NiPt2Ag (space group P4/mmm) by r²SCAN => energy above the hull (EAH) 30 meV atom⁻¹, energy of cohesion 4.80 eV atom⁻¹, density of states at the Fermi energy 0.63 per eV per atom, unenhanced Sommerfeld coefficient γ 5.92 mJ/(mol K²), mass density 15.76 g/cm³, E$_{form}$ (SOC) -0.060 eV atom⁻¹
SnSb3 (space group Pmm2) by r2SCAN+rVV10 => energy above the hull (EAH) 22 meV atom⁻¹, energy of cohesion 2.95 eV atom⁻¹, density of states at the Fermi energy 0.44 per eV per atom, unenhanced Sommerfeld coefficient γ 4.12 mJ/(mol K²), mass density 6.84 g/cm³, E$_{form}$ (SOC) 0.017 eV atom⁻¹
Sr$_{4}$GeP (space group P4/mmm) by r²SCAN => energy above the hull (EAH) 25 meV atom⁻¹, energy of cohesion 3.24 eV atom⁻¹, density of states at the Fermi energy 0.34 per eV per atom, unenhanced Sommerfeld coefficient γ 4.80 mJ/(mol K²), mass density 3.65 g/cm³
Ag$_{4}$CuF$_{7}$ (space group C2/m) by r²SCAN => energy above the hull (EAH) 37 meV atom⁻¹, energy of cohesion 3.15 eV atom⁻¹, density of states at the Fermi energy 0.33 per eV per atom, unenhanced Sommerfeld coefficient γ 9.2 mJ/(mol K²), mass density 6.50 g/cm³